Q: What does PBEsol+DMFT give for MgHfNbC in P2/m (superlattice with 1/1 periodicity)?
A: The electronic heat capacity coefficient γ is 6.932 mJ/(mol K²).

Task: estimate the PBEsol+DMFT result for ZrMoSi2C4 in P3m1 (P3m1 order with 40% unlike pairs).
Answer: electronic heat capacity coefficient γ 3.920 mJ/(mol K²)

Task: estimate the PBEsol+DMFT result for Ti2GaC in R3m.
Answer: electronic heat capacity coefficient γ 3.048 mJ/(mol K²)

Task: estimate the PBEsol+DMFT result for Ru5CoNi2 in I4/mmm.
Answer: electronic heat capacity coefficient γ 60.584 mJ/(mol K²)

Q: What does PBEsol+DMFT give for tetragonal Fe2B in I4/mcm (at 8 GPa)?
A: The electronic heat capacity coefficient γ is 39.45 mJ/(mol K²).
As measured, Fe2B (I4/mcm) at ambient pressure has a Sommerfeld coefficient of 10.641 mJ/(mol K²).

Q: What does PBEsol+DMFT give for Y2TiAlC in P4/mmm?
A: The electronic heat capacity coefficient γ is 11.960 mJ/(mol K²).

Task: estimate the PBEsol+DMFT result for Fe3SnAl2 in P4/mmm.
Answer: electronic heat capacity coefficient γ 33.210 mJ/(mol K²)

Q: What does PBEsol+DMFT give for Hf4CrC2N3 in I4mm (fixed Ti4CrC2N3 cell)?
A: The electronic heat capacity coefficient γ is 15.26 mJ/(mol K²).

Task: estimate the PBEsol+DMFT result for Co3Al2Si in P4/mmm.
Answer: electronic heat capacity coefficient γ 22.068 mJ/(mol K²)

Task: estimate the PBEsol+DMFT result for VWB4 in Immm.
Answer: electronic heat capacity coefficient γ 7.980 mJ/(mol K²)

Task: estimate the PBEsol+DMFT result for the (110) CoNiAs surface in F-43m (5.7 Å thick film).
Answer: electronic heat capacity coefficient γ 10.473 mJ/(mol K²)

Task: estimate the PBEsol+DMFT result for the (110) surface of MoCo2Al in Fm-3m (4.1 Å film).
Answer: electronic heat capacity coefficient γ 21.444 mJ/(mol K²)

Q: What does PBEsol+DMFT give for Ti2CoCu in P4/mmm (on the lattice of Ti2CoAu)?
A: The electronic heat capacity coefficient γ is 20.360 mJ/(mol K²).

Q: What does PBEsol+DMFT give for VGe2 in P6222 (on the lattice of TiGe2)?
A: The electronic heat capacity coefficient γ is 9.783 mJ/(mol K²).

Q: What does PBEsol+DMFT give for TaCo2Ni in I-4m2 (+3% shear strain between [100] and [001])?
A: The electronic heat capacity coefficient γ is 36.584 mJ/(mol K²).

Task: estimate the PBEsol+DMFT result for Ti3Co5Al4 in Pmm2.
Answer: electronic heat capacity coefficient γ 31.03 mJ/(mol K²)